formula, space group, method, assured valence-band density of states effective mass at the HSE06 level [m0]
TiSnO3, R3m, HSE06, 2.31